DFT results

| Crystal | Symmetry | Case | Method | Remark | Result | experiment |
|---|---|---|---|---|---|---|
| MoRuN (molybdenum ruthenium nitride) | P4/nmm, no. 129 | in the TaRuN lattice | TPSS | - | density of states N(E) averaged over approximately EF ± 0.2 eV 0.862 states/eV per atom | - |
| LiRaF3 (lithium radium fluoride) | P63/mmc, no. 194 | - | r2SCAN+rVV10 | - | net spin moment 0.00 μB/atom | - |
| AgAlS2 | Cmmm | - | hybrid DFT (HSE06) | - | ΔHf -0.87 eV atom⁻¹ | - |
| CaHBr | P4/nmm | - | r2SCAN+rVV10 | - | density ρ 3.47 g/cm3; energy above the lowest-energy combination of other phases -41 meV/atom; cohesive energy per atom 3.56 eV atom⁻¹ | density 3.38 g/cm³ (PbClF type, 298 K) |
| intermetallic Mn2GaAl2 | P4/m, no. 83 | - | DFT (PBE) | - | highest spin magnetic moment among all atomic sites 2.460 μ_B | - |
| ZrTi2S6 (zirconium titanium sulfide) | C2/m, no. 12 | - | DFT (r2SCAN) | without LO-TO splitting | highest Γ-point phonon frequency 372 cm⁻¹ | - |
| LuNiIrB | P3212 | - | DFT (PBE) | - | ΔHf -0.67 eV atom⁻¹ | - |
| Cu2CoAlS4 (copper cobalt aluminum sulfide) | P-4m2, no. 115 | - | DFT (r2SCAN) | - | density ρ 3.96 g/cm3; energy above the lowest-energy combination of other phases 36 meV/atom; cohesive energy per atom 4.17 eV atom⁻¹; electronic density of states at the Fermi level N(EF) 0.50 per eV per atom | - |